1. TmAu(110) on InSe(0001) (P-6m2): r²SCAN+rVV10 shortest interatomic distance across the interface 2.66 Å, interfacial dipole energy -1.91 eV
2. hexagonal Co(10-11) on CaSb2O6(11-20): r²SCAN+rVV10 shortest interatomic distance across the interface 1.86 Å, interfacial dipole energy -0.412 eV
3. MoGe2(100) on InGaO3(0001): r²SCAN+rVV10 shortest interatomic distance across the interface 1.91 Å, interfacial dipole energy 0.74 eV
4. CrB4(100) on NbRuSb(110): r²SCAN+rVV10 shortest interatomic distance across the interface 2.14 Å, interfacial dipole energy 0.61 eV
5. CaHCl(001) on ZnGa2O4(100): r²SCAN+rVV10 shortest interatomic distance across the interface 2.41 Å
6. fcc Co(111) on OsSb2(110), fit 3: r²SCAN+rVV10 shortest interatomic distance across the interface 2.43 Å, interfacial dipole energy 0.968 eV
7. Cr2AlC(0001) on rhombohedral InSe(0001), fit 2: r²SCAN+rVV10 shortest interatomic distance across the interface 2.37 Å, interfacial dipole energy -0.557 eV
8. Pt(100) on As2S3(010): r²SCAN+rVV10 shortest interatomic distance across the interface 2.22 Å, interfacial dipole energy 0.768 eV
9. TmIn3(100) on Rb2PbCl6(100): r²SCAN+rVV10 shortest interatomic distance across the interface 2.63 Å, interfacial dipole energy -0.77 eV
10. hexagonal Co(0001) on Mg4Nb2O9(0001): r²SCAN+rVV10 shortest interatomic distance across the interface 2.76 Å, interfacial dipole energy 1.18 eV
11. Fm-3m VH2(111) on P63mc AlN(10-10): r²SCAN+rVV10 shortest interatomic distance across the interface 2.02 Å, interfacial dipole energy 0.52 eV
12. P63/mmc Ho(0001) on P6322 CaTa4O11(11-20): r²SCAN+rVV10 shortest interatomic distance across the interface 2.16 Å, interfacial dipole energy -1.04 eV
13. P63/mmc Ti(10-11) on P-31m InSiTe3(0001): r²SCAN+rVV10 shortest interatomic distance across the interface 2.57 Å, interfacial dipole energy -0.791 eV
14. Pnma PtSi(011) on I4/mmm K2HgO2(110): r²SCAN+rVV10 shortest interatomic distance across the interface 1.59 Å, interfacial dipole energy 2.52 eV
15. Li(100) on Ba2ZrS4(001): r²SCAN+rVV10 shortest interatomic distance across the interface 2.37 Å, interfacial dipole energy 0.335 eV
16. C2/m Ni3Sn4(100) on R-3c Ga2O3(01-12): r²SCAN+rVV10 shortest interatomic distance across the interface 1.98 Å
17. TiAl(001) on CrSi2(10-10): r²SCAN+rVV10 shortest interatomic distance across the interface 2.24 Å
18. PrPt2(100) on BaMoO4(001): r²SCAN+rVV10 shortest interatomic distance across the interface 2.19 Å, interfacial dipole energy 0.18 eV
19. Si(111) on InGaO3(0001): r²SCAN+rVV10 shortest interatomic distance across the interface 1.70 Å
20. In(001) on NiSi3P4(100): r²SCAN+rVV10 shortest interatomic distance across the interface 2.58 Å, interfacial dipole energy -0.888 eV
21. CaO(100) on rhombohedral LaAlO3(01-12): r²SCAN+rVV10 shortest interatomic distance across the interface 2.29 Å
22. Nb(110) on YScO3(001): r²SCAN+rVV10 shortest interatomic distance across the interface 2.25 Å, interfacial dipole energy 2.54 eV
23. As(0001) on AgGaS2(110): r²SCAN+rVV10 shortest interatomic distance across the interface 2.83 Å, interfacial dipole energy -0.61 eV
24. Cd(10-11) on CaO(100): r²SCAN+rVV10 shortest interatomic distance across the interface 2.37 Å, interfacial dipole energy 2.04 eV